First-principles data

Crystal & Symmetry & System & Theory & Result & experimental value \\
\hline
H5NCl2 & Imm2 & at 2 GPa & HSE06+BSE & binding energy of the lowest direct exciton 1.149 eV; energy of the lowest bright exciton 6.038 eV; refractive index at 589 nm with excitons 1.729 & - \\
Cs$_{2}$LiNF$_{6}$ & Fm$\bar{3}$m & at 9 GPa & G0W0+BSE & binding energy of the lowest direct exciton 2.186 eV; energy of the lowest bright exciton 3.722 eV; refractive index at 589 nm with excitons 1.875 & - \\
rubidium magnesium cadmium fluoride Rb$_{2}$MgCdF$_{6}$ & Fm$\bar{3}$m & -2% isotropic strain within the (001) plane & HSE06+BSE & binding energy of the lowest direct exciton 1.674 eV; refractive index at 589 nm with excitons 1.558 & - \\
bismuth aluminum bromide BiAlBr$_{6}$ & R$\bar{3}$ & - & HSE06+BSE & binding energy of the lowest direct exciton 0.511 eV; energy of the lowest bright exciton 2.964 eV; onset of strong absorption (10 per μm) 2.866 eV; reflectance at 589 nm 20.46 %; refractive index at 589 nm 2.652 & - \\
sodium yttrium silver chloride NaYAg$_{2}$Cl$_{6}$ & R3 & at 6 GPa & G0W0+BSE & binding energy of the lowest direct exciton 0.843 eV; refractive index at 589 nm with excitons 1.864 & - \\
CaGa$_{2}$Sb$_{2}$O$_{7}$ & R32 & - & HSE06+BSE & binding energy of the lowest direct exciton 0.736 eV; energy of the lowest bright exciton 3.660 eV; refractive index at 589 nm with excitons 2.128 & - \\
BN & Fmm2 & - & HSE06+BSE & binding energy of the lowest direct exciton 0.722 eV; energy of the lowest bright exciton 5.069 eV; refractive index at 589 nm with excitons 2.204 & BN (hexagonal, P63/mmc): exciton binding energy 150 meV (approximate); BN (phase not stated): refractive index 2.0727 (at 1.22364e+06 nm, at 245 GHz) \\
strontium oxide SrO$_{3}$ & Aea2 & shear strain of +4.5% between the [100] and [010] directions & HSE06+BSE & binding energy of the lowest direct exciton 2.544 eV & - \\